amorphous Si–Ge–Al–O (26.4 at.% Si, 4.1 at.% Ge, 3.4 at.% Al and 66.1 at.% O)
functional: r²SCAN+rVV10
remark: a learned potential made the glass
300 K min. thermal conductivity (Cahill-Pohl): 0.98 W m⁻¹ K⁻¹
high-temperature k_min from the Cahill model: 1.1 W m⁻¹ K⁻¹
longitudinal acoustic velocity: 5.48 km/s
transverse speed of sound: 3.35 km/s

amorphous SiS (atomic ratio Si:S = 33:67)
functional: r²SCAN+rVV10
remark: a learned potential made the glass; its conductivities tend to be high
300 K min. thermal conductivity (Cahill-Pohl): 0.35 W m⁻¹ K⁻¹
high-temperature k_min from the Cahill model: 0.35 W m⁻¹ K⁻¹
longitudinal acoustic velocity: 2.85 km/s
transverse speed of sound: 1.56 km/s

amorphous Si–Al–P–O (13.3 at.% Si, 10 at.% Al, 10 at.% P and 66.7 at.% O)
functional: r²SCAN+rVV10
remark: a learned potential made the glass
300 K min. thermal conductivity (Cahill-Pohl): 1.1 W m⁻¹ K⁻¹
high-temperature k_min from the Cahill model: 1.3 W m⁻¹ K⁻¹
longitudinal acoustic velocity: 5.89 km/s
transverse speed of sound: 3.50 km/s

amorphous Nb–Ti–Te–O (11 at.% Nb, 2.2 at.% Ti, 18.3 at.% Te and 68.5 at.% O)
functional: r²SCAN+rVV10
remark: a learned potential made the glass
300 K min. thermal conductivity (Cahill-Pohl): 0.70 W m⁻¹ K⁻¹
high-temperature k_min from the Cahill model: 0.75 W m⁻¹ K⁻¹
longitudinal acoustic velocity: 3.72 km/s
transverse speed of sound: 2.17 km/s

amorphous Zr–La–Hf–O (20.2 at.% Zr, 8.7 at.% La, 5.9 at.% Hf and 65.2 at.% O)
functional: r²SCAN+rVV10
remark: a learned potential made the glass
300 K min. thermal conductivity (Cahill-Pohl): 0.90 W m⁻¹ K⁻¹
high-temperature k_min from the Cahill model: 1.0 W m⁻¹ K⁻¹
longitudinal acoustic velocity: 5.11 km/s
transverse speed of sound: 2.59 km/s

amorphous Si64N26C10 at 2.445 g/cm³
functional: r²SCAN+rVV10
remark: a learned potential made the glass
300 K min. thermal conductivity (Cahill-Pohl): 1.3 W m⁻¹ K⁻¹
high-temperature k_min from the Cahill model: 1.7 W m⁻¹ K⁻¹
longitudinal acoustic velocity: 8.37 km/s
transverse speed of sound: 5.16 km/s

amorphous Si–Zr–O–N (32.4 at.% Si, 2.8 at.% Zr, 53.8 at.% O and 11 at.% N)
functional: r²SCAN+rVV10
remark: a learned potential made the glass
300 K min. thermal conductivity (Cahill-Pohl): 1.2 W m⁻¹ K⁻¹
high-temperature k_min from the Cahill model: 1.4 W m⁻¹ K⁻¹
longitudinal acoustic velocity: 6.65 km/s
transverse speed of sound: 3.87 km/s

amorphous Ta–Y–Zr–O (24 at.% Ta, 4.2 at.% Y, 1.8 at.% Zr and 70 at.% O)
functional: r²SCAN+rVV10
remark: a learned potential made the glass
300 K min. thermal conductivity (Cahill-Pohl): 0.75 W m⁻¹ K⁻¹
high-temperature k_min from the Cahill model: 0.80 W m⁻¹ K⁻¹
longitudinal acoustic velocity: 3.91 km/s
transverse speed of sound: 2.23 km/s

amorphous As5Te58S37
functional: r²SCAN+rVV10
remark: a learned potential made the glass; its conductivities tend to be high
300 K min. thermal conductivity (Cahill-Pohl): 0.24 W m⁻¹ K⁻¹
high-temperature k_min from the Cahill model: 0.25 W m⁻¹ K⁻¹
longitudinal acoustic velocity: 2.18 km/s
transverse speed of sound: 1.16 km/s

amorphous In–Sn–Ga–O (30.8 at.% In, 5.1 at.% Sn, 3.1 at.% Ga and 61 at.% O)
functional: r²SCAN+rVV10
remark: a learned potential made the glass
300 K min. thermal conductivity (Cahill-Pohl): 0.91 W m⁻¹ K⁻¹
high-temperature k_min from the Cahill model: 1.0 W m⁻¹ K⁻¹
longitudinal acoustic velocity: 5.10 km/s
transverse speed of sound: 2.51 km/s

amorphous Ti–Si–La–O (21.5 at.% Ti, 8.2 at.% Si, 4.4 at.% La and 65.9 at.% O)
functional: r²SCAN+rVV10
remark: a learned potential made the glass
300 K min. thermal conductivity (Cahill-Pohl): 1.0 W m⁻¹ K⁻¹
high-temperature k_min from the Cahill model: 1.2 W m⁻¹ K⁻¹
longitudinal acoustic velocity: 5.55 km/s
transverse speed of sound: 3.02 km/s

amorphous SiTe (atomic ratio Si:Te = 16:84)
functional: r²SCAN+rVV10
remark: a learned potential made the glass; its conductivities tend to be high
300 K min. thermal conductivity (Cahill-Pohl): 0.23 W m⁻¹ K⁻¹
high-temperature k_min from the Cahill model: 0.23 W m⁻¹ K⁻¹
longitudinal acoustic velocity: 2.18 km/s
transverse speed of sound: 1.19 km/s

amorphous Ta–La–Nb–Ti–O (15.8 at.% Ta, 9.5 at.% La, 3.5 at.% Nb, 2.9 at.% Ti and 68.3 at.% O)
functional: r²SCAN+rVV10
remark: a learned potential made the glass
300 K min. thermal conductivity (Cahill-Pohl): 0.78 W m⁻¹ K⁻¹
high-temperature k_min from the Cahill model: 0.84 W m⁻¹ K⁻¹
longitudinal acoustic velocity: 4.33 km/s
transverse speed of sound: 2.27 km/s